rock-salt lead selenide (Fm3̄m); HSE06 + spin-orbit coupling; σ/τ (undoped, 300 K) 0.077 ×10¹⁸ per Ω m s; σ/τ (undoped, 600 K) 0.81 ×10¹⁸ per Ω m s; σ/τ (undoped, 900 K) 2.4 ×10¹⁸ per Ω m s
As₄CdGeIn₂ (I4̄2m); r2SCAN + spin-orbit coupling (remark: The undoped crystal's own electrons and holes change the coefficient by 10 μV/K or more up to 10¹⁸ per cm³ at 300 K, up to 10¹⁹ at 600 K and up to 10¹⁹ at 900 K, and the second set's often at heavier doping and lower temperature too. Those values, of which some even have their sign reversed, hang on the gap, and on giving electrons and holes the same relaxation time. r2SCAN usually makes a gap too narrow. HSE06 gives these bands a gap of 0.44 eV); a-axis electrical conductivity per relaxation time σ/τ of the undoped material at 300 K 0.096 ×10¹⁸ per Ω m s; a-axis electrical conductivity per relaxation time σ/τ of the undoped material at 600 K 0.54 ×10¹⁸ per Ω m s; a-axis electrical conductivity per relaxation time σ/τ of the undoped material at 900 K 1.3 ×10¹⁸ per Ω m s; c-axis electrical conductivity per relaxation time σ/τ of the undoped material at 300 K 0.13 ×10¹⁸ per Ω m s; c-axis electrical conductivity per relaxation time σ/τ of the undoped material at 600 K 0.68 ×10¹⁸ per Ω m s; c-axis electrical conductivity per relaxation time σ/τ of the undoped material at 900 K 1.5 ×10¹⁸ per Ω m s
NiSiTe (Pca2₁); HSE06 + spin-orbit coupling; σ/τ (undoped, 300 K) 44 ×10¹⁸ per Ω m s; σ/τ (undoped, 600 K) 48 ×10¹⁸ per Ω m s; σ/τ (undoped, 900 K) 54 ×10¹⁸ per Ω m s
BiAsS3 (Pnma); r2SCAN + spin-orbit coupling (remark: The undoped crystal's own electrons and holes change the coefficient by 10 μV/K or more up to 10¹⁹ per cm³ at 900 K, and the second set's often at heavier doping and lower temperature too. Those values hang on the gap, and on giving electrons and holes the same relaxation time. r2SCAN usually makes a gap too narrow. HSE06 gives these bands a gap of 1.29 eV); a-axis electrical conductivity per relaxation time σ/τ of the undoped material at 600 K 0.0010 ×10¹⁸ per Ω m s; a-axis electrical conductivity per relaxation time σ/τ of the undoped material at 900 K 0.032 ×10¹⁸ per Ω m s; conductivity-to-relaxation-time ratio (undoped, b direction, 600 K) 0.0030 ×10¹⁸ per Ω m s; conductivity-to-relaxation-time ratio (undoped, b direction, 900 K) 0.099 ×10¹⁸ per Ω m s; c-axis electrical conductivity per relaxation time σ/τ of the undoped material at 600 K 0.00049 ×10¹⁸ per Ω m s; c-axis electrical conductivity per relaxation time σ/τ of the undoped material at 900 K 0.017 ×10¹⁸ per Ω m s
pyrite-type SiP2 (Pa-3); HSE06 + spin-orbit coupling; σ/τ (undoped, 300 K) 98 ×10¹⁸ per Ω m s; σ/τ (undoped, 600 K) 100 ×10¹⁸ per Ω m s; σ/τ (undoped, 900 K) 110 ×10¹⁸ per Ω m s
CuPbTm (P6₃mc); HSE06; a-axis electrical conductivity per relaxation time σ/τ of the undoped material at 300 K 150 ×10¹⁸ per Ω m s; a-axis electrical conductivity per relaxation time σ/τ of the undoped material at 600 K 150 ×10¹⁸ per Ω m s; a-axis electrical conductivity per relaxation time σ/τ of the undoped material at 900 K 150 ×10¹⁸ per Ω m s; c-axis electrical conductivity per relaxation time σ/τ of the undoped material at 300 K 54 ×10¹⁸ per Ω m s; c-axis electrical conductivity per relaxation time σ/τ of the undoped material at 600 K 55 ×10¹⁸ per Ω m s; c-axis electrical conductivity per relaxation time σ/τ of the undoped material at 900 K 56 ×10¹⁸ per Ω m s
GST124 (R3m); r2SCAN + spin-orbit coupling (remark: The undoped crystal's own electrons and holes change the coefficient by 10 μV/K or more up to 10¹⁹ per cm³ at 300 K, up to 10²⁰ at 600 K and up to 10²⁰ at 900 K, and the second set's often at heavier doping and lower temperature too. Those values hang on the overlap, and on giving electrons and holes the same relaxation time. r2SCAN can close a real gap. HSE06 gives these bands no gap); σ/τ (undoped, 300 K) 3.4 ×10¹⁸ per Ω m s; σ/τ (undoped, 600 K) 6.1 ×10¹⁸ per Ω m s; σ/τ (undoped, 900 K) 9.8 ×10¹⁸ per Ω m s
OsSbTe (P21/c); HSE06 + spin-orbit coupling; σ/τ (undoped, best-conducting axis, 900 K) 0.0030 ×10¹⁸ per Ω m s; electrical conductivity divided by relaxation time (undoped, second-best conducting axis, 900 K) 0.0024 ×10¹⁸ per Ω m s; undoped electrical conductivity over relaxation time along the third principal axis at 900 K 0.0018 ×10¹⁸ per Ω m s
Ag2ZnIn2S5 (Cm); HSE06 + spin-orbit coupling; σ/τ (undoped, best-conducting axis, 900 K) 0.0034 ×10¹⁸ per Ω m s; electrical conductivity divided by relaxation time (undoped, second-best conducting axis, 900 K) 0.0023 ×10¹⁸ per Ω m s; undoped electrical conductivity over relaxation time along the third principal axis at 900 K 0.0021 ×10¹⁸ per Ω m s
arsenic pentasulfide (C2/c); r2SCAN + spin-orbit coupling; σ/τ (undoped, best-conducting axis, 900 K) 0.0026 ×10¹⁸ per Ω m s; electrical conductivity divided by relaxation time (undoped, second-best conducting axis, 900 K) 0.00034 ×10¹⁸ per Ω m s; undoped electrical conductivity over relaxation time along the third principal axis at 900 K 0.00025 ×10¹⁸ per Ω m s
CaSr₅Te₆ (C2/m); r2SCAN + spin-orbit coupling; σ/τ (undoped, best-conducting axis, 900 K) 0.00010 ×10¹⁸ per Ω m s; electrical conductivity divided by relaxation time (undoped, second-best conducting axis, 900 K) 0.00010 ×10¹⁸ per Ω m s; undoped electrical conductivity over relaxation time along the third principal axis at 900 K 0.00010 ×10¹⁸ per Ω m s
rock-salt cadmium selenide; r2SCAN + spin-orbit coupling (remark: The undoped crystal's own electrons and holes change the coefficient by 10 μV/K or more up to 10²⁰ per cm³ at 300 K, up to 10²¹ at 600 K and up to 10²¹ at 900 K, and the second set's often at heavier doping and lower temperature too. Those values hang on the overlap, and on giving electrons and holes the same relaxation time. r2SCAN can close a real gap. HSE06 gives these bands a gap of 0.27 eV); σ/τ (undoped, 300 K) 5.4 ×10¹⁸ per Ω m s; σ/τ (undoped, 600 K) 14 ×10¹⁸ per Ω m s; σ/τ (undoped, 900 K) 24 ×10¹⁸ per Ω m s